crystal  functional  remark  calculated lower sheet's gap [eV]  calculated upper sheet's gap [eV]
WSeTe on ZrSSe  HSE06 with r²SCAN's spin-orbit shift  unreliable, as it has next to no gap  1.376  1.493